Calculated properties

Task: estimate the r²SCAN+rVV10 result for AuGeF$_6$ (space group P$\bar{1}$).
Answer: number of electrons in occupied 2p states per F atom 5.6 and DOS-weighted average of E − E$_{VBM}$ over occupied F 2p states -3.73 eV

Q: What does r2SCAN give for Y$_2$Ir$_5$B$_4$ (space group Fmmm)?
A: The number of electrons in occupied 4d states per Y atom is 2.0, the centre of gravity of the occupied Y 4d states with respect to the Fermi energy is -3.48 eV, the number of electrons in occupied 5d states per Ir atom is 7.8, the centre of gravity of the occupied Ir 5d states with respect to the Fermi energy is -4.24 eV, the number of electrons in occupied 2p states per B atom is 2.5 and the centre of gravity of the occupied B 2p states with respect to the Fermi energy is -5.15 eV.

Q: What does r2SCAN give for Sc$_4$Pt$_3$ (space group R$\bar{3}$)?
A: The number of electrons in occupied 3d states per Sc atom is 1.8, the centre of gravity of the occupied Sc 3d states with respect to the Fermi energy is -2.55 eV, the number of electrons in occupied 5d states per Pt atom is 9.0 and the centre of gravity of the occupied Pt 5d states with respect to the Fermi energy is -3.79 eV.

Q: What does r2SCAN give for SrZrPt2Ga2 (space group P-3m1)?
A: The number of electrons in occupied 4p states per Ga atom is 2.5 and the centre of gravity of the occupied Ga 4p states with respect to the Fermi energy is -2.64 eV.

Task: estimate the r²SCAN+U result for K$_2$NiNp$_3$O$_{12}$ (space group P$\bar{1}$).
Answer: number of electrons in occupied 3p states per K atom 6.0, DOS-weighted average of E − E$_{VBM}$ over occupied K 3p states -12.38 eV, number of electrons in occupied 3d states per Ni atom 8.1, DOS-weighted average of E − E$_{VBM}$ over occupied Ni 3d states -2.61 eV, number of electrons in occupied 6d states per Np atom 1.7 and DOS-weighted average of E − E$_{VBM}$ over occupied Np 6d states -3.44 eV

Q: What does r2SCAN give for LiNbRuSn (space group F$\bar{4}$3m)?
A: The number of electrons in occupied 5p states per Sn atom is 3.0 and the DOS-weighted average of E − E$_{VBM}$ over occupied Sn 5p states is -3.16 eV.

Q: What does r2SCAN give for CsSbPoO$_6$ (space group Imma)?
A: The number of electrons in occupied 6p states per Po atom is 1.3, the DOS-weighted average of E − E$_{VBM}$ over occupied Po 6p states is -4.91 eV, the number of electrons in occupied 2p states per O atom is 5.0 and the DOS-weighted average of E − E$_{VBM}$ over occupied O 2p states is -2.05 eV.

Task: estimate the r²SCAN+U result for ZnMnGeO$_4$ (space group Pnma).
Answer: number of electrons in occupied 4p states per Ge atom 1.0, DOS-weighted average of E − E$_{VBM}$ over occupied Ge 4p states -5.32 eV, number of electrons in occupied 2p states per O atom 5.2 and DOS-weighted average of E − E$_{VBM}$ over occupied O 2p states -3.82 eV

Q: What does r2SCAN give for La$_4$PdN (space group C2/c)?
A: The number of electrons in occupied 5d states per La atom is 2.0, the centre of gravity of the occupied La 5d states with respect to the Fermi energy is -1.55 eV, the number of electrons in occupied 4f states per La atom is 0.2, the centre of gravity of the occupied La 4f states with respect to the Fermi energy is -1.81 eV, the number of electrons in occupied 4d states per Pd atom is 9.2 and the centre of gravity of the occupied Pd 4d states with respect to the Fermi energy is -3.43 eV.

Task: estimate the r²SCAN+rVV10 result for trichlorosulfonium hexachloroantimonate (space group C2/m).
Answer: number of electrons in occupied 5s states per Sb atom 1.3, DOS-weighted average of E − E$_{VBM}$ over occupied Sb 5s states -10.16 eV, number of electrons in occupied 5p states per Sb atom 2.2, number of electrons in occupied 3p states per S atom 3.2, number of electrons in occupied 3p states per Cl atom 5.3 and DOS-weighted average of E − E$_{VBM}$ over occupied Cl 3p states -1.79 eV

Q: What does r2SCAN give for ThV$_2$O$_6$(SeO$_3$) (space group Pbcm)?
A: The number of electrons in occupied 6d states per Th atom is 1.3, the DOS-weighted average of E − E$_{VBM}$ over occupied Th 6d states is -3.52 eV, the number of electrons in occupied 5f states per Th atom is 0.5, the DOS-weighted average of E − E$_{VBM}$ over occupied Th 5f states is -2.32 eV, the number of electrons in occupied 3d states per V atom is 2.9 and the DOS-weighted average of E − E$_{VBM}$ over occupied V 3d states is -3.52 eV.

Q: What does r²SCAN+rVV10 give for Ra<sub>2</sub>S<sub>6</sub>U (space group No. 137)?
A: The number of electrons in occupied 6d states per U atom is 2.5, the number of electrons in occupied 5f states per U atom is 2.9, the DOS-weighted average of E − E$_{VBM}$ over occupied U 5f states is -0.93 eV, the number of electrons in occupied 3p states per S atom is 4.7 and the DOS-weighted average of E − E$_{VBM}$ over occupied S 3p states is -3.26 eV.

Task: estimate the r²SCAN+rVV10 result for AgGeTeSe (space group P4mm).
Answer: number of electrons in occupied 4d states per Ag atom 9.8, centre of gravity of the occupied Ag 4d states with respect to the Fermi energy -3.80 eV, number of electrons in occupied 4s states per Ge atom 1.6, centre of gravity of the occupied Ge 4s states with respect to the Fermi energy -8.24 eV, number of electrons in occupied 4p states per Ge atom 2.3 and number of electrons in occupied 5s states per Te atom 1.8

Q: What does r2SCAN give for LaYCoCu (space group Amm2)?
A: The number of electrons in occupied 5d states per La atom is 2.5, the centre of gravity of the occupied La 5d states with respect to the Fermi energy is -1.81 eV, the number of electrons in occupied 4f states per La atom is 0.2, the centre of gravity of the occupied La 4f states with respect to the Fermi energy is -1.31 eV, the number of electrons in occupied 4d states per Y atom is 2.1 and the centre of gravity of the occupied Y 4d states with respect to the Fermi energy is -1.72 eV.

Task: estimate the r2SCAN result for AgCo$_2$Te$_4$ (space group Fd$\bar{3}$m).
Answer: number of electrons in occupied 4d states per Ag atom 9.8, centre of gravity of the occupied Ag 4d states with respect to the Fermi energy -4.84 eV, number of electrons in occupied 3d states per Co atom 8.0, centre of gravity of the occupied Co 3d states with respect to the Fermi energy -1.62 eV, number of electrons in occupied 5s states per Te atom 1.8 and centre of gravity of the occupied Te 5s states with respect to the Fermi energy -11.67 eV

Task: estimate the r2SCAN result for BaPaPN$_4$ (space group P2$_1$/m).
Answer: number of electrons in occupied 3p states per P atom 1.1, DOS-weighted average of E − E$_{VBM}$ over occupied P 3p states -4.80 eV, number of electrons in occupied 2p states per N atom 4.1 and DOS-weighted average of E − E$_{VBM}$ over occupied N 2p states -2.44 eV